monoclinic LiYSiO$_4$ (P2$_1$/c, #14) / HSE06, of the electrons alone, at long wavelengths / birefringence 0.056 / refractive index 1.700
orthorhombic La$_2$MgO$_4$ (Pbcm, #57) / r2SCAN, of the electrons alone, at long wavelengths / birefringence 0.061 / refractive index 2.058
cubic Ba$_6$HfO$_8$ (Fm$\bar{3}$m, #225) / PBE0, of the electrons alone, at long wavelengths / birefringence 0.000 / refractive index 1.848
hexagonal Mg$_2$Sn$_3$O$_8$ (P6$_3$mc, #186) / r2SCANh, of the electrons alone, at long wavelengths / birefringence 0.171 / refractive index 1.838
Mg3CdS4 (Pmn21) / r2SCAN, of the electrons alone, at long wavelengths / birefringence 0.022 / refractive index 2.027
BaAu2SnS4 (C2221) / r2SCAN, of the electrons alone, at long wavelengths / birefringence 0.404 / refractive index 2.619
monoclinic LaAlN$_2$ (P2$_1$/c, #14) / HSE06, of the electrons alone, at long wavelengths / birefringence 0.029 / refractive index 2.406
orthorhombic MgAl$_2$Ti$_3$O$_{10}$ (Amm2, #38) / r2SCAN, of the electrons alone, at long wavelengths / birefringence 0.111 / refractive index 2.065
trigonal NiTa$_2$O$_6$ (P321, #150) / HSE06, on the structure from r2SCAN+U, of the electrons alone, at long wavelengths / birefringence 0.042 / refractive index 2.209
orthorhombic Ba$_3$GeO$_4$ (Pmn2$_1$, #31) / r2SCANh, of the electrons alone, at long wavelengths / birefringence 0.128 / refractive index 1.992
monoclinic Cu$_2$CdGeSe$_2$S$_2$ (C2, #5) / r2SCAN, of the electrons alone, at long wavelengths / birefringence 0.175 / refractive index 3.115